Computed values

[r2SCAN meta-GGA] LaRh6GeSi3 (P-6m2): zz component of the La electric-field-gradient tensor in its principal axis system = -6.29 ×10²¹ V/m², electric field gradient asymmetry η at the lanthanum nucleus = 0.00, modulus of the lanthanum nuclear quadrupole coupling e²Qq/h = 31.3 MHz, highest-frequency La NQR line = 6.71 MHz, zz component of the Ge electric-field-gradient tensor in its principal axis system = 2.37 ×10²¹ V/m², electric field gradient asymmetry η at the germanium nucleus = 0.00
[r2SCAN meta-GGA] Lu2GaSbO7 (Imma): zz component of the Ga electric-field-gradient tensor in its principal axis system = -5.98 ×10²¹ V/m², electric field gradient asymmetry η at the gallium nucleus = 0.82, modulus of the gallium nuclear quadrupole coupling e²Qq/h = 24.7 MHz, highest-frequency Ga NQR line = 13.7 MHz, zz component of the Sb electric-field-gradient tensor in its principal axis system = 14.2 ×10²¹ V/m², electric field gradient asymmetry η at the antimony nucleus = 0.33
[r2SCAN meta-GGA] Sr2Ni4ZnAs3 (P-4m2): zz component of the Sr electric-field-gradient tensor in its principal axis system = 0.80 ×10²¹ V/m², electric field gradient asymmetry η at the strontium nucleus = 0.21, modulus of the strontium nuclear quadrupole coupling e²Qq/h = 5.92 MHz, highest-frequency Sr NQR line = 0.983 MHz, zz component of the Zn electric-field-gradient tensor in its principal axis system = 2.22 ×10²¹ V/m², electric field gradient asymmetry η at the zinc nucleus = 0.00
[r²SCAN+rVV10] La7AsS5 (Cmcm): zz component of the As electric-field-gradient tensor in its principal axis system = 6.25 ×10²¹ V/m², electric field gradient asymmetry η at the arsenic nucleus = 0.70, modulus of the arsenic nuclear quadrupole coupling e²Qq/h = 47.0 MHz, highest-frequency As NQR line = 25.4 MHz
[r²SCAN+rVV10] Tl2MnCr2Te6 (C2/m): zz component of the Tl electric-field-gradient tensor in its principal axis system = -10.3 ×10²¹ V/m², electric field gradient asymmetry η at the thallium nucleus = 0.27, zz component of the Mn electric-field-gradient tensor in its principal axis system = -0.83 ×10²¹ V/m², electric field gradient asymmetry η at the manganese nucleus = 0.57, modulus of the manganese nuclear quadrupole coupling e²Qq/h = 6.63 MHz, highest-frequency Mn NQR line = 1.88 MHz
[r2SCAN meta-GGA] Sr2Ca5Sn3N2 (Cmmm): zz component of the Sr electric-field-gradient tensor in its principal axis system = -16.8 ×10²¹ V/m², electric field gradient asymmetry η at the strontium nucleus = 0.01, modulus of the strontium nuclear quadrupole coupling e²Qq/h = 124 MHz, highest-frequency Sr NQR line = 20.6 MHz, zz component of the N electric-field-gradient tensor in its principal axis system = 1.38 ×10²¹ V/m², electric field gradient asymmetry η at the nitrogen nucleus = 0.47
[r²SCAN+rVV10] C5H9N9O2S (P-1): zz component of the S electric-field-gradient tensor in its principal axis system = -21.1 ×10²¹ V/m², electric field gradient asymmetry η at the sulfur nucleus = 0.50, modulus of the sulfur nuclear quadrupole coupling e²Qq/h = 35.4 MHz, highest-frequency S NQR line = 18.4 MHz
[r2SCAN meta-GGA] Sc2FeCo5B2 (P4/mbm): zz component of the B electric-field-gradient tensor in its principal axis system = 0.14 ×10²¹ V/m², electric field gradient asymmetry η at the boron nucleus = 0.27, modulus of the boron nuclear quadrupole coupling e²Qq/h = 0.137 MHz, highest-frequency B NQR line = 0.069 MHz
[r2SCAN meta-GGA] LaCo2BC (Cmcm): zz component of the C electric-field-gradient tensor in its principal axis system = -2.34 ×10²¹ V/m², electric field gradient asymmetry η at the carbon nucleus = 0.59
[r2SCAN meta-GGA] Y2Mg2Ag (I4/mmm): zz component of the Ag electric-field-gradient tensor in its principal axis system = 1.44 ×10²¹ V/m², electric field gradient asymmetry η at the silver nucleus = 0.00
[r2SCAN meta-GGA] CaAl6 (P4/nbm): zz component of the Ca electric-field-gradient tensor in its principal axis system = 0.14 ×10²¹ V/m², electric field gradient asymmetry η at the calcium nucleus = 0.00, modulus of the calcium nuclear quadrupole coupling e²Qq/h = 0.133 MHz, highest-frequency Ca NQR line = 0.029 MHz
[r²SCAN+rVV10] VAsTe4 (C2/m): zz component of the V electric-field-gradient tensor in its principal axis system = 5.67 ×10²¹ V/m², electric field gradient asymmetry η at the vanadium nucleus = 0.43, modulus of the vanadium nuclear quadrupole coupling e²Qq/h = 7.13 MHz, highest-frequency V NQR line = 1.50 MHz, zz component of the As electric-field-gradient tensor in its principal axis system = -5.55 ×10²¹ V/m², electric field gradient asymmetry η at the arsenic nucleus = 0.90